Computed values

## Ba2Zn5Si3 (P4mm)
r2SCAN results
Drude plasma frequency: 3.40 eV
vF,rms: 5.75 ×10⁵ m/s
ρ0λ product: 27.1 ×10⁻¹⁶ Ω m²
lowest free-carrier plasma energy: 2.04 eV
max. plasma freq.: 3.91 eV
ρ0λ along the best axis: 21.3 ×10⁻¹⁶ Ω m²

## Sc2Ni3Si4 (Cmce)
r2SCAN results
Drude plasma frequency: 2.90 eV
vF,rms: 3.02 ×10⁵ m/s
ρ0λ product: 19.4 ×10⁻¹⁶ Ω m²
lowest free-carrier plasma energy: 2.72 eV
max. plasma freq.: 3.18 eV
ρ0λ along the best axis: 17.4 ×10⁻¹⁶ Ω m²

## MgPdAu2 (I-4m2)
r2SCAN results
Drude plasma frequency: 6.70 eV
vF,rms: 11.0 ×10⁵ m/s
ρ0λ product: 12.2 ×10⁻¹⁶ Ω m²
lowest free-carrier plasma energy: 5.79 eV
max. plasma freq.: 8.23 eV
ρ0λ along the best axis: 8.09 ×10⁻¹⁶ Ω m²

## Ca4CuZn (P4/mmm)
r2SCAN results
Drude plasma frequency: 4.31 eV
vF,rms: 5.27 ×10⁵ m/s
ρ0λ product: 15.6 ×10⁻¹⁶ Ω m²
lowest free-carrier plasma energy: 4.19 eV
max. plasma freq.: 4.55 eV
ρ0λ along the best axis: 15.2 ×10⁻¹⁶ Ω m²

## Y6Pd5Cu (Cmmm)
r2SCAN results
Drude plasma frequency: 5.35 eV
vF,rms: 6.18 ×10⁵ m/s
ρ0λ product: 11.0 ×10⁻¹⁶ Ω m²
lowest free-carrier plasma energy: 5.22 eV
max. plasma freq.: 5.45 eV
ρ0λ along the best axis: 10.7 ×10⁻¹⁶ Ω m²

## Y2NiCu3Ga4 (P-4m2)
r2SCAN results
Drude plasma frequency: 5.21 eV
vF,rms: 5.90 ×10⁵ m/s
ρ0λ product: 11.0 ×10⁻¹⁶ Ω m²
lowest free-carrier plasma energy: 4.11 eV
max. plasma freq.: 5.67 eV
ρ0λ along the best axis: 9.21 ×10⁻¹⁶ Ω m²

## Mg7Zr2 (P-31m)
r2SCAN results
Drude plasma frequency: 2.57 eV
vF,rms: 3.51 ×10⁵ m/s
ρ0λ product: 29.2 ×10⁻¹⁶ Ω m²
lowest free-carrier plasma energy: 2.57 eV
max. plasma freq.: 2.58 eV
ρ0λ along the best axis: 25.1 ×10⁻¹⁶ Ω m²

## Sb2AsSe (Cm)
r²SCAN+rVV10 results
Drude plasma frequency: 5.21 eV
vF,rms: 9.41 ×10⁵ m/s
ρ0λ product: 18.4 ×10⁻¹⁶ Ω m²
lowest free-carrier plasma energy: 4.47 eV
max. plasma freq.: 5.88 eV
ρ0λ along the best axis: 15.3 ×10⁻¹⁶ Ω m²

## TaMn2FeC (P4/mmm)
r2SCAN results
Drude plasma frequency: 3.04 eV
vF,rms: 3.40 ×10⁵ m/s
ρ0λ product: 19.5 ×10⁻¹⁶ Ω m²
lowest free-carrier plasma energy: 2.68 eV
max. plasma freq.: 3.66 eV
ρ0λ along the best axis: 14.4 ×10⁻¹⁶ Ω m²

## SrMgAgGa2 (Imm2)
r2SCAN results
Drude plasma frequency: 5.01 eV
vF,rms: 7.17 ×10⁵ m/s
ρ0λ product: 14.8 ×10⁻¹⁶ Ω m²
lowest free-carrier plasma energy: 4.59 eV
max. plasma freq.: 5.49 eV
ρ0λ along the best axis: 14.0 ×10⁻¹⁶ Ω m²

## Ta10Ge6C (P-31m)
r2SCAN results
Drude plasma frequency: 3.40 eV
vF,rms: 3.84 ×10⁵ m/s
ρ0λ product: 17.4 ×10⁻¹⁶ Ω m²
lowest free-carrier plasma energy: 3.29 eV
max. plasma freq.: 3.62 eV
ρ0λ along the best axis: 15.9 ×10⁻¹⁶ Ω m²

## NiPd6Pt2 (C2/m)
r2SCAN results
Drude plasma frequency: 4.80 eV
vF,rms: 3.43 ×10⁵ m/s
ρ0λ product: 9.27 ×10⁻¹⁶ Ω m²
lowest free-carrier plasma energy: 4.39 eV
max. plasma freq.: 5.08 eV
ρ0λ along the best axis: 8.53 ×10⁻¹⁶ Ω m²